Computed values

Sr2CoScPO3 (P4/nmm)
functional: r²SCAN
redness a* less yellowness b*: -5